Calculated properties

HSE06 predicts that the (Cl_S + H_i) complex in zinc blende ZnS in F-43m (remark: Cl_S–H_i(+2) is lower with its parts further apart) has a (2+/0) defect level above the top of the valence band of 1.50 eV and a (2+/0) defect level below the bottom of the conduction band of 1.87 eV. r2SCAN gives hexagonal Ho5Ge3C in P6_3/mcm a reflectivity (450 nm) of 43 %, a reflectivity (550 nm) of 43 %, a reflectivity (633 nm) of 40 % and a reflectivity (650 nm) of 40 %. r2SCAN+rVV10 gives rhombohedral Rb4CaCl6 in R-3c a volume per atom of 31.8 Å^3/atom. r2SCAN predicts that Sr3Au3Ge2 in Cmcm has an interband part of Im ε(ω) at a photon energy of 0.5 eV of 36, an interband part of Im ε(ω) at a photon energy of 0.75 eV of 43, an interband part of Im ε(ω) at a photon energy of 1 eV of 26, an interband part of Im ε(ω) at a photon energy of 1.25 eV of 19, an interband part of Im ε(ω) at a photon energy of 1.5 eV of 20 and an interband part of Im ε(ω) at a photon energy of 2 eV of 16. r2SCAN+rVV10 gives D019 Ti3Ga in P6_3/mmc a shear modulus of 61 GPa and a Young's modulus of elasticity of 157 GPa. r2SCAN gives monoclinic La2O2(O2) in C2/m a pressure coefficient of the band gap dE_g/dP of -5.8 meV/GPa, a computed hydrostatic deformation potential of the gap (dE_g/dlnV) of 0.71 eV, a computed dE_g^dir/d ln V of -0.26 eV and a bulk modulus (K) of 123 GPa. r2SCAN+SOC predicts that hexagonal Ta2Fe3Co in P6_3/mmc has a magnetocrystalline anisotropy constant of 8.11 MJ/m³, a magnetic anisotropy ΔE of 1.0 meV per magnetic atom, an anisotropy field of 17 T, a magnetic hardness parameter √(K/(μ₀M_s²)) of 2.68, a theoretical maximum energy product of 283 kJ/m³ and a spin magnetization of 1.19 T. r2SCAN+SOC predicts that holes in the valence band of triclinic ordered GeSe0.875S0.125 in P-1 (remark: The undoped crystal's own electrons and holes change the coefficient by 10 μV/K or more up to 10¹⁸ per cm³ at 900 K, and the second set's often at heavier doping and lower temperature too. Those values hang on the gap, and on giving electrons and holes the same relaxation time. r2SCAN usually makes a gap too narrow. HSE06 gives these bands a gap of 1.39 eV) has a maximum PF/τ at 300 K of 9.0 ×10¹⁰ W/(m K² s), a maximum PF/τ at 600 K of 21 ×10¹⁰ W/(m K² s) and a maximum PF/τ at 900 K of 33 ×10¹⁰ W/(m K² s). HSE06 gives orthorhombic ordered Na2AuSb0.5As0.5 in Amm2 a computed band gap Eg of 0.75 eV. r2SCAN gives WB2 in R-3m a reflectivity (450 nm) of 46 %, a reflectivity (550 nm) of 45 %, a reflectivity (633 nm) of 50 % and a reflectivity (650 nm) of 52 %. r2SCAN+SOC predicts that orthorhombic ordered Hg0.5Zn0.5Te in Pmn2_1 (remark: The undoped crystal's own electrons and holes change the coefficient by 10 μV/K or more up to 10¹⁸ per cm³ at 600 K and up to 10¹⁹ at 900 K, and the second set's often at heavier doping and lower temperature too. Those values, of which some even have their sign reversed, hang on the gap, and on giving electrons and holes the same relaxation time. r2SCAN usually makes a gap too narrow. HSE06 gives these bands a gap of 0.69 eV) has a Sc (undoped, 600 K) of -216 uV/K and a Sc (undoped, 900 K) of -146 uV/K. PBEsol predicts that the (010) surface of Cs2OsO2F4 in C2/m (6.3 Å film) has a surface electron affinity χ of 3.45 eV. r2SCAN predicts that orthorhombic YCu6In6 (110) in Immm has a γ_surf of 1.02 J/m^2. HSE06 predicts that rhombohedral Sc6TcO12 in R-3 has a computed band gap Eg of 1.77 eV. r2SCAN gives monoclinic Sc6Pt5Al in P2/m a 44 component of the elastic stiffness tensor in Voigt notation of 26.0 GPa, a 55 component of the elastic stiffness tensor in Voigt notation of 28.4 GPa, a 66 component of the elastic stiffness tensor in Voigt notation of 61.5 GPa, a 15 component of the elastic stiffness tensor in Voigt notation of -0.2 GPa, a 25 component of the elastic stiffness tensor in Voigt notation of 0.0 GPa and a 35 component of the elastic stiffness tensor in Voigt notation of 0.4 GPa. r2SCAN+U gives cubic Ra2UPuO6 in Fm-3m a magnetization of 0.39 T. HSE06 gives orthorhombic Zr2TaRu6In3 in Cmmm a volume per atom of 16.4 Å^3/atom. r2SCAN with HSE06 band edges gives a Tb_La center in tetragonal Li5La5Si4N12 in P-4b2 (8i site at (0.12, 0.88, 0.27), under the growth conditions most favorable for the defect) a ΔEf(q = 0) with the Fermi energy at the VBM of 0.24 eV. r2SCAN predicts that hexagonal ScMoN2 in P6_3mc has a net magnetic moment μ of 0.00 μB per atom. r2SCAN+rVV10 predicts that BaBi4Te4 in P-3m1 has a density of 7.46 g/cm^3, an energy above the convex hull of competing phases of 57 meV/atom, an E_coh per atom of 3.04 eV/atom and a N(EF) of 0.03 per eV per atom. LAK predicts that rhombohedral PbNiC2O6 in R-3m (remark: doubtful) has a conduction-band effective mass of 1.89 m_0. MACE-MPA-0 (machine-learned potential) gives an Al_Mo center in a sheet of MoTe2 (1 out of 12) a substitution energy of 1.53 eV. r2SCAN predicts that tetragonal La2MgIr4Sb3 in P-4m2 has a main component Vzz of the EFG tensor at La of 6.94 ×10²¹ V/m², an EFG asymmetry (La) of 0.09, a La quadrupolar coupling magnitude of 34.5 MHz, a frequency of the uppermost La NQR line of 7.40 MHz, a main component Vzz of the EFG tensor at Mg of -0.18 ×10²¹ V/m² and an EFG asymmetry (Mg) of 0.00. r2SCAN+rVV10 gives 2H-MoS2 in P63/mmc (at 300 K) a median mean free path of heat-carrying phonons of 160 nm, a median vg of heat-carrying phonons of 3.8 km s⁻¹ and a median relaxation time of heat-carrying phonons of 32 ps. r2SCAN+rVV10 gives tetragonal CuZnMnSnSe4 in I-4 an electron DOS mass mde of 2.4 m_0, an effective DOS Nc (T = 300 K) of 9.4e+19 per cm³, an energy separation to the next conduction band of the same spin of 1.05 eV, a hole eff. mass of 0.58 m_0, a density-of-states mass md* for holes of 1.3 m_0 and an effective DOS Nv (T = 300 K) of 3.6e+19 per cm³. r2SCAN predicts that tetragonal CaRhPtGa2 in I-4m2 has a width of the photon-energy range with hyperbolic dispersion of 0.00 eV and a ⟨ε2^inter⟩ (800–2500 nm) of 27. r2SCAN+rVV10 predicts that monoclinic Ba2SnBiP in P2_1/m has a DOS(EF) (with SOC) of 0.06 per eV per atom. r2SCAN predicts that the (11-20) surface of B2PSb in R3m (3.5 Å film) has a computed min. direct gap of 1.522 eV. r2SCAN predicts that tetragonal MnPt4 in I4/m has a manganese phonon band centre of 182 cm^-1 and a platinum phonon band centre of 113 cm^-1. r2SCAN predicts that orthorhombic CaSc2O4 in Pnma has a calcium phonon band centre of 220 cm^-1, a scandium phonon band centre of 290 cm^-1 and an oxygen phonon band centre of 411 cm^-1. r2SCAN+rVV10 gives rhombohedral SrMgSe2 in R-3m (T/K = 300) a lattice thermal conductivity along the a axis of 3.3 W/mK, a κL,b of 3.3 W/mK and a phonon thermal conductivity parallel to c of 4.9 W/mK. r2SCAN+rVV10 predicts that triclinic C5H8N4O6 in P-1 has a ⟨q_Bader⟩(C) of 0.93 e, a ⟨q_Bader⟩(H) of 0.49 e, a ⟨q_Bader⟩(O) of -0.91 e and a ⟨q_Bader⟩(N) of -0.76 e.